DFT results

Crystal	Space group	Functional	Remark	Result
cubic SnTi3	Pm-3m	GGA-PBEsol	-	unit cell volume 69.50 Å³; number of formula units Z 1
Rb2TiF4Cl2	C2/m	HSE06 hybrid DFT	-	unit cell volume 402.3 Å³; number of formula units Z 2; volume per atom 22.35 Å³
tetragonal Rh2MnTa	P4/mmm	BEEF-vdW	doubtful	unit cell volume 59.88 Å³; number of atoms in the cell 4; volume per atom 14.97 Å³
orthorhombic PdHf	Cmcm	r2SCAN meta-GGA	-	unit cell volume 147.8 Å³; number of formula units Z 4; volume per atom 18.48 Å³
CsGaH3	C2/m	r2SCAN meta-GGA	-	unit cell volume (Z = 4) 459.0 Å³; volume per atom 22.95 Å³
hexagonal Co3ZrSi2	P6/mmm	r2SCAN meta-GGA	-	unit cell volume 75.42 Å³; number of formula units Z 1; volume per atom 12.57 Å³
BaIrGa2	P63/mmc	r2SCAN meta-GGA	-	unit cell volume 189.5 Å³; number of formula units Z 2; volume per atom 23.68 Å³
CaMn2NAs	Cmcm	HSE06 hybrid DFT	doubtful: it relaxed to a cell whose proportions differ from the given one's by over 8%	unit cell volume 338.5 Å³; number of atoms in the cell 20
fluorite CdF2	Fm-3m	r2SCAN meta-GGA	-	unit cell volume (Z = 4) 155.9 Å³
K3BiV2O8	P-3m1	PBE+U	-	unit cell volume (14 atoms) 249.2 Å³; volume per atom 17.80 Å³
Zr5O2N	C2/c	DFT-LDA	-	unit cell volume (32 atoms) 458.2 Å³
rhombohedral InNaO2	R-3m	SevenNet-0 (machine-learned potential)	-	unit cell volume (hexagonal axes, Z = 3) 188.3 Å³
cubic PtAsCu6	Fm-3m	r2SCAN meta-GGA	-	unit cell volume (32 atoms) 404.8 Å³
NaFeO2	P63/mmc	r²SCAN+U	-	unit cell volume (Z = 4) 170.4 Å³
trigonal Ta2SrO6	P-31m	MACE-MPA-0 (machine-learned potential)	-	unit cell volume (9 atoms) 133.8 Å³; volume per atom 14.87 Å³
orthorhombic Cd2PtCa	Cmcm	r2SCAN meta-GGA	-	unit cell volume (Z = 4) 355.4 Å³
cubic PtSe	Fm-3m	GFN1-xTB (tight binding)	-	unit cell volume 149.7 Å³; number of atoms in the cell 8
fcc Rh	-	GGA-PBEsol	-	unit cell volume (4 atoms) 54.14 Å³; volume per atom 13.53 Å³
monoclinic NiPt4	C2/m	PET-OMat-S (machine-learned potential)	-	unit cell volume 147.8 Å³; number of formula units Z 2; volume per atom 14.78 Å³
LuTbFe4	F-43m	GGA-PBEsol	-	unit cell volume (24 atoms) 348.6 Å³; volume per atom 14.52 Å³
K2AgAuTe2	P2/m	r²SCAN+rVV10	-	unit cell volume (Z = 1) 199.0 Å³; volume per atom 33.17 Å³
BaPd2Ag4	I4/mmm	HSE06 hybrid DFT	-	unit cell volume 286.1 Å³; number of formula units Z 2
WTiO4	Cmmm	PET-OMAD-S (machine-learned potential)	-	unit cell volume 128.8 Å³; number of formula units Z 2; volume per atom 10.74 Å³
tetradymite-type Sb2SeTe2	-	vdW-DF-cx	-	unit cell volume (hexagonal axes) 464.6 Å³; number of formula units Z 3